{"compound": "B1 lithium bromide", "experiment": "formation enthalpy = -350.9 kJ/mol (298 K)", "method": "r²SCAN", "ΔE_f [eV per atom]": -1.74}
{"compound": "TiSi3", "space_group": "P21/c", "method": "r²SCAN", "ΔE_f [eV per atom]": -0.34}